DFT results

a cubic ScPtSb (100)/trigonal CaMg2Sb2 (10-11) heterostructure was studied in r²SCAN+rVV10 with HSE06 band edges, where its valence band offset of ScPtSb with respect to CaMg2Sb2 equals 0.71 eV and its conduction band offset of ScPtSb with respect to CaMg2Sb2 equals 0.31 eV.
In2 Te6 Y3 in C2/m was studied in r²SCAN+rVV10, where its average Bader charge of Y equals 1.82 e, its average Bader charge of In equals 0.67 e and its average Bader charge of Te equals -1.14 e.
Within MS-PBEl, Au1 Ba1 Mg2 in R3m is found to have a D(E) averaged from about 0.2 eV below to about 0.2 eV above E_F of 0.629 states/eV per atom and an avg. Fermi velocity v_F of 5.034 10⁵ m/s.
Within r²SCAN+rVV10, cubic AlP (100)/tetragonal ZnSnP2 (100), fit 3 is found to have an interfacial work of separation of 2.53 J/m², a shortest interfacial contact distance of 2.37 Å and an interfacial dipole of 1.01 eV.
Within r2SCAN meta-GGA, NaCl-type GdS is found to have an unscreened Drude plasma energy of 5.00 eV, a lowest bulk plasmon energy of 3.03 eV, a photon-energy span of the clear window above the plasmon of 0.68 eV, a plasmonic figure of merit −ε′/ε″ at 633 nm of 1.8, a solar absorptance at zero transmittance of 31 % and a visible transmittance T_vis at a film thickness of 10 nm of 64 %.
Within r²SCAN + spin-orbit coupling, tetragonal CsAuI3 perovskite (remark: The undoped crystal's own electrons and holes change the coefficient by 10 μV/K or more up to 10¹⁹ per cm³ at 600 K and up to 10¹⁹ at 900 K, and the second set's often at heavier doping and lower temperature too. Those values, of which some even have their sign reversed, hang on the gap, and on giving electrons and holes the same relaxation time. r2SCAN usually makes a gap too narrow. HSE06 gives these bands a gap of 0.73 eV) is found to have a thermopower S (undoped, a direction, 300 K) of -61 μV/K, a thermopower S (undoped, a direction, 600 K) of -65 μV/K, a thermopower S (undoped, a direction, 900 K) of -75 μV/K, a Seebeck tensor component S_cc at 300 K without doping of 891 μV/K, a Seebeck tensor component S_cc at 600 K without doping of 569 μV/K and a Seebeck tensor component S_cc at 900 K without doping of 429 μV/K.
Within r²SCAN shifted to the HSE06 gap, Li5BSe4 in Pmmn is found to have a static refractive index n(0) of 2.12, an electronic dielectric constant of 4.50, a refractive index at a wavelength of 589 nm of 2.21, a Δn (long-wavelength limit) of 0.068, a birefringence at 589 nm of 0.084 and a V_d of 19.
Within HSE06 hybrid DFT, Mg2 Pb3 Se3 Te3 Zn1 in P31m is found to have a lowest zone-center optical phonon frequency (negative if imaginary) of 38.23 1/cm.
MgPtAs in F-43m was studied in AM05, where its lowest zone-center optical phonon frequency (negative if imaginary) equals 119.3 1/cm.
Within r²SCAN+rVV10, tetragonal Rb2CaH4 (001)/cubic SrSe (100) is found to have an interfacial work of separation of 0.584 J/m², a shortest interfacial contact distance of 2.82 Å and an interfacial dipole of -1.45 eV.
Within r2SCAN meta-GGA, Al1 Mn2 Si1 in I4/mmm is found to have a magnetic moment of 0.0 Bohr magnetons per atom.
Within r²SCAN + spin-orbit coupling, H6 Lu1 Na1 Ru1 in F-43m is found to have a magnitude of the valence-band spin splitting of 53 meV and a spin-orbit-induced spin splitting in the conduction band of 0.00 meV.